DFT results

According to PBEsol, Mg2CdZnS2O2 in Pm has a unit cell volume of 135.3 Å³, a number of formula units Z of 1 and a volume per atom of 16.91 Å³.